Compound & Space group & Functional & Result \\
\hline
ScAuPb5 & P4/mmm & PET-OMAD-S (machine-learned potential) & unit cell volume 192.2 Å³; number of atoms in the cell 7 \\
monoclinic TiNbVTaO8 & No. 6 & MACE-MPA-0 (machine-learned potential) & unit cell volume 140.7 Å³; number of formula units Z 1 \\